Simulation summary

compound & symmetry & method & volume of the conventional unit cell [Å³] & number of formula units Z & volume per atom [Å³] \\
\hline
La$_5$O$_{12}$W$_2$ & No. 12 & r2SCAN+U & 583.7 & 2 & 15.36 \\